Simulation summary

## LaLuBi₂ (space group P4/mmm)
PET-OMat-S (machine-learned potential) results
elastic constant C44: 13.46 GPa
Poisson's ratio (Hill average): 0.288
longitudinal speed of sound in a polycrystal: 2.983 km/s
transverse speed of sound in a polycrystal: 1.628 km/s
elastic Debye temperature: 167.1 K

## Pt4Cu3AgAs8 (space group P-3m1)
MACE-MPA-0 (machine-learned potential) results
elastic constant C44: 19.53 GPa
Poisson's ratio (Hill average): 0.385
longitudinal speed of sound in a polycrystal: 3.706 km/s
transverse speed of sound in a polycrystal: 1.601 km/s
elastic Debye temperature: 204.7 K